Computed values

r²SCAN+rVV10 predicts that SrSnAs (P4/nmm) has an energy above the convex hull of 0.0 meV atom⁻¹, a cohesive energy of 3.73 eV per atom, a density of states at the Fermi energy of 0.29 per eV per atom, a γ_bare of 2.04 mJ/(mol K²), a crystal density of 5.23 g/cm^3 and a ΔEf with SOC of -0.906 eV per atom.
DFT (r2SCAN) predicts that ScPd₅In₄ (P4/mmm) has an energy above the convex hull of 42 meV atom⁻¹, a cohesive energy of 4.07 eV per atom, a density of states at the Fermi energy of 0.37 per eV per atom, a γ_bare of 8.7 mJ/(mol K²) and a crystal density of 9.82 g/cm^3.
DFT (r2SCAN) gives WRu₆Al₅ (Cmmm) an energy above the convex hull of 0.0 meV atom⁻¹, a cohesive energy of 6.00 eV per atom, a density of states at the Fermi energy of 0.52 per eV per atom, a γ_bare of 14.8 mJ/(mol K²), a crystal density of 9.46 g/cm^3 and a ΔEf with SOC of -0.685 eV per atom.
DFT (r2SCAN) predicts that Ti₄CrIr₃ (P4/mmm) has an energy above the convex hull of 76 meV atom⁻¹, a cohesive energy of 6.16 eV per atom, a density of states at the Fermi energy of 0.79 per eV per atom, a γ_bare of 14.96 mJ/(mol K²), a crystal density of 11.66 g/cm^3 and a ΔEf with SOC of -0.709 eV per atom.
DFT (r2SCAN) predicts that Cu₅Si₂ (Cmcm) has an energy above the convex hull of 117 meV atom⁻¹, a cohesive energy of 4.07 eV per atom, a density of states at the Fermi energy of 0.33 per eV per atom, a γ_bare of 5.39 mJ/(mol K²) and a crystal density of 7.10 g/cm^3.
DFT (r2SCAN) gives Zr₆CoPt₂ (Amm2) an energy above the convex hull of 65 meV atom⁻¹, a cohesive energy of 6.14 eV per atom, a density of states at the Fermi energy of 0.87 per eV per atom, a γ_bare of 18.45 mJ/(mol K²), a crystal density of 9.34 g/cm^3 and a ΔEf with SOC of -0.562 eV per atom.
DFT (r2SCAN) predicts that Sr₂CuAtO₆ (C2/m) has an energy above the convex hull of 11 meV atom⁻¹, a density of states at the Fermi energy of 0.14 per eV per atom, a γ_bare of 3.3 mJ/(mol K²), a crystal density of 6.76 g/cm^3 and a ΔEf with SOC of -1.567 eV per atom.
r²SCAN+rVV10 gives BaCd₂SbP (P3m1) an energy above the convex hull of 35 meV atom⁻¹, a cohesive energy of 2.93 eV per atom, a density of states at the Fermi energy of 0.005 per eV per atom, a γ_bare of 0.055 mJ/(mol K²), a crystal density of 5.96 g/cm^3 and a ΔEf with SOC of -0.683 eV per atom.